Computed values

r2SCAN meta-GGA predicts that a (112) slab of orthorhombic SrPtIn [Pnma, no. 62] has a work function of 3.25 eV. r2SCAN meta-GGA predicts that Li2PdP2O7 [Imma] (at 300 K) has a κ_lat of 5.0 W/m-K, a lattice thermal conductivity κ_l in the absence of isotopic disorder of 5.1 W/m-K, a lattice thermal conductivity κ_L for 100 nm grains of 3.5 W/m-K, a phononic thermal diffusivity of 2.3 mm²/s, a volumetric heat capacity at constant volume of 2.16 MJ/(m³ K) and a specific-heat-weighted anharmonic phonon linewidth in percent of frequency of 1.7. r2SCAN meta-GGA gives FeSnOS [P4/nmm] a d(log moment)/d(log volume) of -0.09 and a bulk modulus (K) of 46.0 GPa. r2SCAN meta-GGA predicts that perovskite CaHfS3 has an average Ca vibrational frequency ω_av of 159 cm-1, an average Hf vibrational frequency ω_av of 113 cm-1 and an average S vibrational frequency ω_av of 232 cm-1. MACE-MPA-0 (machine-learned potential) gives tetragonal Pd5Cu3 [P4/mmm, no. 123] a Voigt–Reuss–Hill shear modulus of 44.82 GPa, a polycrystalline Young's modulus (Hill) of 121.5 GPa, a c11 of 201.7 GPa, a c12 of 82.96 GPa, a c13 of 133.8 GPa and a c33 of 153.3 GPa. r2SCAN meta-GGA gives a (-113) slab of triclinic Fe2Co13 [P-1, no. 2] a work function of 5.05 eV. r2SCAN meta-GGA gives the (10-12) surface of Ca6MnN5 [P63/mcm] a surface energy σ of 0.87 J/m². r2SCAN with HSE06 band edges predicts that a Se-on-Zn antisite (Se_Zn) in tetragonal ordered ZnSe0.2S0.8 [I-4m2, no. 119] (4e site (0, 0, 0.2)) has a (2+/+) charge transition level above the VBM of 0.34 eV, a (2+/+) charge transition level below the CBM of 2.71 eV, a (+/0) charge transition level above the VBM of 0.78 eV, a donor ionization energy (+/0) of 2.26 eV, an acceptor ionization energy (0/−) of 2.10 eV and a (0/−) charge transition level below the CBM of 0.94 eV. DFT (PBEsol) gives orthorhombic LuMnRh2 [Pmmm, no. 47] a total magnetic moment per atom of 0.00 Bohr magnetons per atom. r2SCAN+D3(BJ) predicts that trigonal RbPtO6I [P312, no. 149] has a theoretical smallest direct gap of 2.633 eV. r2SCAN+rVV10 predicts that triclinic C14H11NO2 [P-1, no. 2] has an energy above the convex hull of 227 meV per atom, a crystal binding energy relative to isolated atoms of 5.25 eV/atom and a D_calc of 1.44 g/cm3. r2SCAN meta-GGA gives tetragonal Rh6CuNiAl4 [I4/mmm, no. 139] a min. optical phonon freq. at Γ (imag. as negative) of 95.73 cm-1. r2SCAN+U gives the (301) surface of CuMg4O5 [P21/m] a surface energy σ of 1.17 J/m². r2SCAN+rVV10 predicts that amorphous In91Hf9 oxide (remark: a learned potential made the glass) has a material density of 7.237 g/cm3, an E of 118 GPa, an average cation coordination number of 5.74, an average bond distance of 2.162 Å and an energy of formation ΔE_f of -1.99 eV/atom. r2SCAN meta-GGA predicts that orthorhombic SrBeAs2 [Fmm2, no. 42] has a mean Bader charge on strontium atoms of 1.41 e, a mean Bader charge on beryllium atoms of 1.56 e and a mean Bader charge on arsenic atoms of -1.48 e. r2SCAN with spin–orbit coupling gives orthorhombic ordered Cs1.5Na0.5Se [Ibam, no. 72] a valence-band spin splitting of 0.00 meV, a VB spin-splitting coefficient α of 0.00 eV Å, a conduction-band spin splitting of 0.00 meV and a conduction-band spin-splitting constant α of 0.00 eV Å. DFT (PBEsol) gives CaBiSe3 [C2/m] a theoretical smallest direct gap of 1.349 eV. r2SCAN+rVV10 with HSE06 band edges gives a Ni-on-W substitution (Ni_W) in 3R-WSe2 a (+/0) charge transition level above the VBM of 0.20 eV, a donor ionization energy (+/0) of 1.34 eV, an acceptor ionization energy (0/−) of 0.65 eV, a (0/−) charge transition level below the CBM of 0.89 eV, a (−/2−) charge transition level above the VBM of 1.05 eV and a (−/2−) charge transition level below the CBM of 0.49 eV. r2SCAN meta-GGA predicts that monoclinic Eu(IO3)2 [C2/c, no. 15] has a largest local spin moment inside an integration sphere of 6.68 μB. HSE06 with spin–orbit coupling predicts that hole-type charge carriers in orthorhombic BaCaZnP2 [Cmc2_1, no. 36] has an absolute Seebeck coefficient S(T = 900 K) at doping level N = 1e+18 cm⁻³ of 651 μV K⁻¹, an absolute Seebeck coefficient S(T = 900 K) at doping level N = 1e+19 cm⁻³ of 459 μV K⁻¹, an absolute Seebeck coefficient S(T = 900 K) at doping level N = 1e+20 cm⁻³ of 266 μV K⁻¹ and an absolute Seebeck coefficient S(T = 900 K) at doping level N = 1e+21 cm⁻³ of 101 μV K⁻¹. r2SCAN+rVV10 gives the (310) surface of Ba8AuBi5 [I-4] (remark: may be polar) a surface energy σ of 0.60 J/m². r2SCAN meta-GGA gives orthorhombic Y2Pt3Zn [Fmmm, no. 69] an electric field gradient V_zz at Zn of 11.3 ×10²¹ V/m², an asymmetry parameter of the electric field gradient at Zn of 0.30, a Zn quadrupolar coupling constant C_Q (absolute value) of 33.3 MHz and a highest NQR transition frequency for Zn of 9.82 MHz. r2SCAN meta-GGA predicts that monoclinic MnIr2 [Cm, no. 8] has an enthalpy of formation of -0.28 eV/atom. r2SCAN+rVV10 predicts that orthorhombic CsKS3 [Cmc2_1, no. 36] has an electron band mass of 0.75 m₀. r2SCAN meta-GGA predicts that cubic LiTaOsSn [F-43m, no. 216] has a theoretical electronic band gap of 0.83 eV. r2SCAN meta-GGA gives monoclinic YScW2N6 [C2/c, no. 15] a F_vib(50 K) of 74 meV per atom, a F_vib(100 K) of 73 meV per atom, a F_vib(200 K) of 63 meV per atom, a F_vib(298 K) of 47 meV per atom, a F_vib(600 K) of -38 meV per atom and a F_vib(1000 K) of -205 meV per atom. r2SCAN+rVV10 gives a-Zr0.67La0.25Ta0.08O1.92 (remark: a learned potential made the glass; this method failed its lab check; its conductivities tend to be low) an Allen-Feldman thermal conductivity at 100 K of 0.444 W/m-K, an Allen-Feldman thermal conductivity at 150 K of 0.622 W/m-K, an Allen-Feldman thermal conductivity at 200 K of 0.748 W/m-K, an Allen-Feldman thermal conductivity at 250 K of 0.835 W/m-K, an Allen-Feldman thermal conductivity at 400 K of 0.967 W/m-K and an Allen-Feldman thermal conductivity at 500 K of 1.01 W/m-K. r2SCAN meta-GGA predicts that orthorhombic Rh5IrPt6 [Immm, no. 71] has a mean atomic volume of 14.5 Å³ per atom. r2SCAN meta-GGA gives monoclinic ZnTiAs2O6 [Cm, no. 8] (remark: signs depend on the cell's orientation) a second-order NLO tensor element d33 of 9.38 pm/V, a second-order NLO tensor element d12 of 5.84 pm/V, a second-order NLO tensor element d11 of -4.65 pm/V, a second-order NLO tensor element d31 of 1.43 pm/V, a second-order NLO tensor element d32 of -0.51 pm/V and a second-order NLO tensor element d13 of -0.01 pm/V. r2SCAN meta-GGA gives cubic La12Co6Ga [Im-3, no. 204] an asymptotic Curie temperature of 203 K. DFT (PBEsol) predicts that orthorhombic Sc2S3 [Fddd, no. 70] (biaxial ε_∥ = +2.4%, (001) plane) has a hole effective mass (harmonic mean over directions) of 0.406 m₀, an E_strained − E_unstrained of 8.935 meV per atom and an avg. in-plane stress (+ = tension) of 2.794 GPa. r2SCAN+rVV10 gives a-Lu0.48Zr0.45Ta0.07O1.79 (remark: a learned potential made the glass) a mean Born effective charge of lutetium of 3.73 e, a mean Born effective charge of oxygen of -2.47 e, a mean Born effective charge of tantalum of 5.73 e and a mean Born effective charge of zirconium of 4.97 e.